DFT results

Q: What does r2SCAN meta-GGA give for SrAg2Pd [Cmcm]?
A: The mass per unit volume is 7.713 g/cc, the mean NN distance is 2.822 angstrom, the lattice parameter along the a axis is 4.542 angstrom, the lattice parameter b is 10.31 angstrom, the c-axis lattice parameter is 7.535 angstrom and the average Ag-site bond length (6 nearest neighbors) is 2.925 angstrom.

Task: estimate the r2SCAN meta-GGA result for Pd1 Sc1 Zn1 [I4mm, #107].
Answer: R at λ = 450 nm 39 %, R at λ = 550 nm 47 %, R at λ = 633 nm 45 % and R at λ = 650 nm 45 %